KTP-type TlTiO(AsO₄) (temperature: 300) was studied in Boltzmann equation in r2SCAN+U, where its mean width of the phonons, as a share of their frequency, in r2SCAN+U at 300 K equals 3.9 % and its share of the lattice thermal conductivity that is tunnelling between modes in r2SCAN+U at 300 K equals 64 %.